Simulation summary

Ti2VFe3 intermetallic (P4/mmm, tetragonal) by r2SCAN meta-GGA -> site moments (Ti) -0.83 μB, site moments (V) -1.51 μB
barium niobium fluoride (Ba3NbF10) (Cmcm, orthorhombic) by r2SCAN meta-GGA -> site moments (Nb) 0.50 μB
barium rhodium oxide (BaRhO3) (P63/mmc, hexagonal) by r2SCAN meta-GGA -> site moments (Rh) 0.23 μB, site moments (O) 0.07 μB
lanthanum cobalt arsenide (LaCo2As2) (I4/mmm, tetragonal) by r2SCAN meta-GGA -> site moments (Co) 1.04 μB